Computed values

Calculations on LiSrAl3N4 (P-1, triclinic) with rev-vdW-DF2 yield a cell volume V of 416.5 Å³ and a number of atoms in the cell of 36.
With r2SCAN meta-GGA, we obtain for Sr2Mg3S5 (I4/mmm, tetragonal) a unit-cell volume of 476.6 Å³, a number of formula units Z of 2 and a volume per atom of 23.83 Å³.
Calculations on Mg2PtO4 (Cmmm, orthorhombic) with GGA-PBEsol yield a cell volume V of 155.1 Å³ and a number of formula units Z of 2.
Calculations on Li4Sb3Br3 (Cm, monoclinic) with PBEsol+D3(BJ) yield a unit cell volume (20 atoms) of 501.7 Å³ and a volume per atom of 25.08 Å³.
Calculations on Sr2CaPuO6 (P21/c, monoclinic) with r2SCAN meta-GGA yield a unit-cell volume (Z = 2) of 300.0 Å³.
With r²SCAN+U, we obtain for NaLaFeTcO6 (P21/m, monoclinic) a unit-cell volume (20 atoms) of 235.8 Å³.
With r2SCAN meta-GGA, we obtain for Y5ZrZn4 (P4/mmm, tetragonal) a cell volume V (Z = 1) of 237.7 Å³.
With Stillinger-Weber (force field), we obtain for CdHgTe2 (R3m, rhombohedral) a cell volume V (hexagonal axes) of 406.1 Å³, a number of formula units Z of 3 and a volume per atom of 33.84 Å³.
With r2SCAN meta-GGA, we obtain for Ca2Zn5Si (Cmcm, orthorhombic) a unit cell volume (Z = 4) of 607.0 Å³ and a volume per atom of 18.97 Å³.
With PET-OMAD-S (machine-learned potential), we obtain for tetragonal perovskite BaTiO3 a cell volume V (Z = 1) of 63.70 Å³ and a volume per atom of 12.74 Å³.
With rev-vdW-DF2, we obtain for SnPt2MoS8 (P2/m) a unit cell volume of 235.7 Å³ and a number of atoms in the cell of 12.
With GGA-PBEsol, we obtain for NiIn2 (Fm-3m, cubic) a unit-cell volume of 230.4 Å³ and a number of atoms in the cell of 12.